Simulation summary

Q: What does GGA-PBEsol give for the Vac(S)^{×} defect (3-fold site) in K2TiS3 [#15] (24-atom simulation cell, with respect to the elemental phases)?
A: The formation energy is 2.83 eV.

Q: What does r2SCAN with spin–orbit coupling give for GeAsSe [#12] (remark: The undoped crystal's own electrons and holes change the coefficient by 10 μV/K or more up to 10¹⁸ per cm³ at 600 K and up to 10¹⁹ at 900 K, and the second set's often at heavier doping and lower temperature too. Those values, of which some even have their sign reversed, hang on the gap, and on giving electrons and holes the same relaxation time. r2SCAN usually makes a gap too narrow. HSE06 gives these bands a gap of 1.06 eV)?
A: The undoped Seebeck coefficient (600 K) is -87 μV/K and the undoped Seebeck coefficient (900 K) is -95 μV/K.

Q: What does HSE give for Cs4GeO4 [#15]?
A: The net magnetic moment is 0.00 μB/atom.

Task: estimate the r²SCAN result for Mn6FeZnN2 [#123].
Answer: log moment slope with log volume 0.79 and hydrostatic bulk modulus 123 GPa

Task: estimate the HISS result for Ti4Co7Ge6 [Im-3m].
Answer: density of states within about 0.4 eV of the Fermi level 0.623 states/eV per atom

Task: estimate the r2SCAN+rVV10 result for BaSn2Te3 [#26].
Answer: hole mass (along c) 0.57 m_e, hole mass (along a) 0.92 m_e and hole mass (along b) 1.3 m_e

Q: What does HSE give for ordered Sn0.5Ge0.5Te [#160]?
A: The computed least direct gap is 0.66 eV.

Q: What does HSE give for the (10-1) surface of Lu6Ge4O17 [P2/c] (ending in O over Ge and Lu, from the bulk band edges)?
A: The surface ionization energy is 7.91 eV.